DFT results

r²SCAN run on tetragonal Fe8LaSi5 [I4/mcm, No. 140] finished: magnetisation = 1.16 T, spin polarisation at Fermi level = -48 %
r2SCAN+rVV10 run on cubic cadmium polonide (CdPo) [F-43m, No. 216], (110) facet finished: surface ionization energy = 5.05 eV
r²SCAN run on tetragonal PtFe2Ge [P4/mmm, No. 123] finished: shear modulus = 47.1 GPa, Young's modulus = 129 GPa, Poisson ratio = 0.37, density = 11.6 g/cm³, hydrostatic bulk modulus = 170 GPa, universal anisotropy index = 1.8
r²SCAN run on tetragonal AuPt3Ni2 [P4/mmm, No. 123] finished: reflectance (450 nm) = 64 %, reflectance (550 nm) = 67 %, reflectance (633 nm) = 69 %, reflectance (650 nm) = 69 %